Simulation summary

When Ag_Mg in Mg3Se2S in Cc is calculated with r2SCAN+rVV10, against HSE06's band edges, the acceptor transition level relative to the valence band maximum is 1.66 eV and the min(ET − EV, EC − ET) for the deepest defect level is 1.66 eV.